Computed values

Task: estimate the MACE-MPA-0 (machine-learned potential) result for Al$_6$Ag (I4/mmm).
Answer: volume of the unit cell (Z = 2) 232.1 Å³

Q: What does PBEsol give for PtFe5 (P-3m1)?
A: The cell volume is 73.51 Å³ and the number of formula units Z is 1.

Task: estimate the r2SCAN result for MgCuSe$_2$ (R3m).
Answer: unit-cell volume (hexagonal axes, 12 atoms) 278.1 Å³

Task: estimate the PBE result for AgZn2 (I4/mcm).
Answer: cell volume V (Z = 4) 206.3 Å³

Task: estimate the SevenNet-0 (machine-learned potential) result for TlGa3Al2P6 (P3m1).
Answer: unit cell volume (Z = 1) 265.1 Å³

Task: estimate the PBEsol result for Sn$_2$Mn$_3$Ta$_3$ (P$\bar{6}$m2).
Answer: cell volume V (8 atoms) 129.5 Å³

Task: estimate the r2SCAN+D3(BJ) result for As$_7$P$_5$Te$_{12}$ (Cm).
Answer: cell volume 1245 Å³, number of atoms in the cell 48 and volume per atom 25.94 Å³

Q: What does r2SCAN give for ThTcAsN (P4/nmm)?
A: The conventional cell volume (8 atoms) is 146.7 Å³ and the volume per atom is 18.34 Å³.

Q: What does PBE give for YLuO$_3$ (P3m1)?
A: The unit cell volume (5 atoms) is 66.12 Å³ and the volume per atom is 13.22 Å³.

Task: estimate the PBEsol result for InTaO4 (Cmmm).
Answer: unit cell volume 148.2 Å³, number of atoms in the cell 12 and volume per atom 12.35 Å³

Q: What does r2SCAN give for OsNiBa$_2$O$_6$ (P$\bar{3}$m1)?
A: The volume of the conventional unit cell (Z = 3) is 399.6 Å³ and the volume per atom is 13.32 Å³.

Task: estimate the r2SCAN result for Be$_2$Bi$_2$O$_5$ (C2).
Answer: conventional cell volume 228.1 Å³ and number of formula units Z 2